Computed values

BaAuO2 in C2/m, at 600 K
functional: r2SCAN meta-GGA
frequency below which phonons contribute 50% of κ_L: 51 cm-1
frequency below which phonons contribute 90% of κ_L: 318 cm-1

Sr₂InRuO₆ in P2₁/c, #14, T = 600 K
functional: r2SCAN meta-GGA
frequency below which phonons contribute 50% of κ_L: 62 cm-1
frequency below which phonons contribute 90% of κ_L: 259 cm-1

MgCd₂Se₃ in Imm2, #44, T = 300 K
functional: r2SCAN+rVV10
frequency below which phonons contribute 50% of κ_L: 28 cm-1
frequency below which phonons contribute 90% of κ_L: 69 cm-1

Ti2Pd2GaBi in I-42d, at 600 K
functional: r2SCAN meta-GGA
frequency below which phonons contribute 50% of κ_L: 40 cm-1
frequency below which phonons contribute 90% of κ_L: 75 cm-1